Calculated properties

DFT-PBEsol run on Mg3SSeTe (Cm) finished: electron band mass = 0.20 m0